Ta₃Pt₄ (space group #139)
functional: r2SCAN meta-GGA
interband part of Im ε(ω) at a photon energy of 0.5 eV: 33
interband part of Im ε(ω) at a photon energy of 0.75 eV: 32
interband part of Im ε(ω) at a photon energy of 1 eV: 20
interband part of Im ε(ω) at a photon energy of 1.25 eV: 21
interband part of Im ε(ω) at a photon energy of 1.5 eV: 21
interband part of Im ε(ω) at a photon energy of 2 eV: 17